First-principles data

| formula | symmetry | case | expt. | method | result |
|---|---|---|---|---|---|
| Na2TeBr6 | R-3, no. 148 | - | - | r2SCAN+rVV10 | 50 K vibrational entropy 79.2 J/(mol K); 100 K vibrational entropy 180.9 J/(mol K); 200 K vibrational entropy 317.7 J/(mol K); 298 K vibrational entropy 404.1 J/(mol K); 600 K vibrational entropy 558.0 J/(mol K); 1000 K vibrational entropy 672.3 J/(mol K) |
| Sr4ZnSn | P-1 | - | - | r2SCAN | ΔE_hull 65 meV/atom; energy of cohesion 2.36 eV atom⁻¹; density of states at the Fermi level 0.34 per eV per atom; bare Sommerfeld coefficient 4.80 mJ/(mol K²); density ρ 3.71 g cm⁻³; formation energy with SOC -0.379 eV atom⁻¹ |
| Sn2NbTe2 | I4/mmm, no. 139 | - | - | PBEsol+DMFT | Sommerfeld parameter γ 7.995 mJ/(mol K²) |
| Y3Pd2Si3 | Cmcm, no. 63 | - | - | r2SCAN | 50 K vibrational entropy 23.2 J/(mol K); 100 K vibrational entropy 84.0 J/(mol K); 200 K vibrational entropy 187.2 J/(mol K); 298 K vibrational entropy 258.4 J/(mol K); 600 K vibrational entropy 392.8 J/(mol K); 1000 K vibrational entropy 492.8 J/(mol K) |
| LaSc2Ag2In2 | R-3m, no. 166 | - | - | r2SCAN | ΔE_hull 79 meV/atom; energy of cohesion 3.62 eV atom⁻¹; density of states at the Fermi level 0.63 per eV per atom; bare Sommerfeld coefficient 10.50 mJ/(mol K²); density ρ 6.59 g cm⁻³ |
| Co3Ga | - | (100)-oriented film, thickness of about 7 Å, with substitution of the outermost Ga by In | - | PBEsol+DMFT | Sommerfeld parameter γ 66.08 mJ/(mol K²) |
| Li2CrTiSe4 | P2/m, no. 10 | - | - | r2SCAN | ΔE_hull 33 meV/atom; energy of cohesion 3.92 eV atom⁻¹; density of states at the Fermi level 0.28 per eV per atom; bare Sommerfeld coefficient 5.20 mJ/(mol K²); density ρ 4.71 g cm⁻³ |
| monoclinic indium monoselenide (InSe) | - | - | InSe (phase not stated): standard entropy 19.5 cal/(mol K) (298 K) | r2SCAN+rVV10 | 50 K vibrational entropy 14.4 J/(mol K); 100 K vibrational entropy 35.0 J/(mol K); 200 K vibrational entropy 64.2 J/(mol K); 298 K vibrational entropy 83.0 J/(mol K); 600 K vibrational entropy 117.2 J/(mol K); 1000 K vibrational entropy 142.6 J/(mol K) |
| TaRhCu2 | I-4m2 | - | - | PBEsol+DMFT | Sommerfeld parameter γ 5.852 mJ/(mol K²) |
| Sc3Co4As4 | Immm, no. 71 | - | - | r2SCAN | ΔE_hull 103 meV/atom; energy of cohesion 4.66 eV atom⁻¹; density of states at the Fermi level 0.29 per eV per atom; bare Sommerfeld coefficient 7.5 mJ/(mol K²); density ρ 6.92 g cm⁻³ |
| La2Pt6As | C2/m, no. 12 | - | - | r2SCAN | ΔE_hull 92 meV/atom; energy of cohesion 5.94 eV atom⁻¹; density of states at the Fermi level 0.37 per eV per atom; bare Sommerfeld coefficient 7.83 mJ/(mol K²); density ρ 14.64 g cm⁻³; formation energy with SOC -0.917 eV atom⁻¹ |
| paracelsian-type SrGa2Si2O8 | - | - | - | r2SCAN | heat capacity at constant volume (50 K) 39 J/(mol K); heat capacity at constant volume (100 K) 96 J/(mol K); heat capacity at constant volume (200 K) 172 J/(mol K); heat capacity at constant volume (298 K) 220 J/(mol K); heat capacity at constant volume (600 K) 286 J/(mol K); heat capacity at constant volume (1000 K) 308 J/(mol K) |
| Pt5In | - | (010)-oriented film, approx. thickness: 8 Å, orientation: {110} (parent cubic basis), substitution: Pd for outermost Pt | - | PBEsol+DMFT | Sommerfeld parameter γ 17.118 mJ/(mol K²) |
| SrLaGa3O7 | Cmm2, no. 35 | - | - | r2SCAN | heat capacity at constant volume (50 K) 49 J/(mol K); heat capacity at constant volume (100 K) 114 J/(mol K); heat capacity at constant volume (200 K) 192 J/(mol K); heat capacity at constant volume (298 K) 233 J/(mol K); heat capacity at constant volume (600 K) 278 J/(mol K); heat capacity at constant volume (1000 K) 292 J/(mol K) |
| perovskite gadolinium manganite (GdMnO3) | - | - | - | r2SCAN+U | heat capacity at constant volume (50 K) 15.0 J/(mol K); heat capacity at constant volume (100 K) 40.5 J/(mol K); heat capacity at constant volume (200 K) 80.0 J/(mol K); heat capacity at constant volume (298 K) 99.5 J/(mol K); heat capacity at constant volume (600 K) 117.5 J/(mol K); heat capacity at constant volume (1000 K) 122.0 J/(mol K) |
| Y7Co2Te2 | Imm2, no. 44 | - | - | PBEsol+DMFT | Sommerfeld parameter γ 26.81 mJ/(mol K²) |